First-principles data

r2SCAN+SOC predicts that orthorhombic Hf2ZrTi3Sn3 [#38] has a density of states within about 0.2 eV of the Fermi energy of 0.569 states/eV per atom.
r2SCAN+D3(BJ) gives monoclinic NbMoWSSe5 [#8] a density of states within about 0.2 eV of the Fermi energy of 0.344 states/eV per atom.
LAK gives cubic CaAgLaGa [#216] a density of states within about 0.2 eV of the Fermi energy of 0.571 states/eV per atom and a mean Fermi velocity ⟨v_F⟩ of 4.876 10⁵ m/s.
DFT (LDA) predicts that hexagonal barium disilicide [#191] has a density of states within about 0.2 eV of the Fermi energy of 0.548 states/eV per atom and a mean Fermi velocity ⟨v_F⟩ of 5.532 10⁵ m/s.
DFT-HSE06 gives CoSn-type NiIn a density of states within about 0.2 eV of the Fermi energy of 0.352 states/eV per atom.
EV93 predicts that CuBeSe2 [I-42d] (+1% uniaxial strain along [110]) has a density of states within about 0.2 eV of the Fermi energy of 0.701 states/eV per atom.
DFT (LDA) predicts that trigonal NbMoSeTe3 [#156] (biaxial ε_∥ = +1.5%, (0001) plane) has a density of states within about 0.2 eV of the Fermi energy of 0.609 states/eV per atom and a largest atomic spin magnetic moment of 0.001 Bohr magnetons.
DFT-PBEsol predicts that cubic CaPdAu4 [#216] has a density of states within about 0.2 eV of the Fermi energy of 0.215 states/eV per atom, an isotropic shear modulus μ (Hill approximation) of 43.10 GPa, a VRH Young's modulus of 116.2 GPa, a stiffness matrix element C11 of 169.5 GPa, a stiffness matrix element C12 of 106.1 GPa and a stiffness matrix element C44 of 52.97 GPa.
DFT-HSE06 predicts that gold (biaxial ε_∥ = +1.5%, (111) plane) has a density of states within about 0.2 eV of the Fermi energy of 0.231 states/eV per atom, a mean Fermi velocity ⟨v_F⟩ of 16.62 10⁵ m/s and an average in-plane stress (tensile positive) of 1.599 GPa.
DFT (LDA) predicts that hexagonal vanadium disilicide (+2.4% uniaxial deformation along [11-20], cell otherwise fixed) has a density of states within about 0.2 eV of the Fermi energy of 0.578 states/eV per atom, a strain energy E_s of 8.274 meV/atom and an applied uniaxial stress (σ > 0 for tension) of 8.859 GPa.
DFT-r2SCAN gives trigonal Sc3Sb2S (10-10) [#164] (13.6 Å thick film) a density of states within about 0.2 eV of the Fermi energy of 0.417 states/eV per atom.
WC predicts that Ta3Rh5 [Cmmm] (+1.6% biaxial strain in the (001) plane, other dimensions held) has a density of states within about 0.2 eV of the Fermi energy of 0.803 states/eV per atom.
DFT-HSE06 predicts that rhombohedral BaMg2Au [#160] has a density of states within about 0.2 eV of the Fermi energy of 0.531 states/eV per atom and a mean Fermi velocity ⟨v_F⟩ of 5.988 10⁵ m/s.
SCAN predicts that cubic Hf2RuRh [#225] (using the Ti2RuRh cell parameters) has a density of states within about 0.2 eV of the Fermi energy of 0.599 states/eV per atom and a mean Fermi velocity ⟨v_F⟩ of 5.307 10⁵ m/s.
HISS predicts that WMo2 [P-1] (+1.5% biaxial strain in the (010) plane) has a density of states within about 0.2 eV of the Fermi energy of 0.347 states/eV per atom, a strain energy E_s of 12.15 meV/atom and an average in-plane stress (tensile positive) of 8.223 GPa.
DFT-HSE06 predicts that tetragonal Ti2W2CN (100) [#119] (4.2 Å thick film) has a density of states within about 0.2 eV of the Fermi energy of 0.439 states/eV per atom.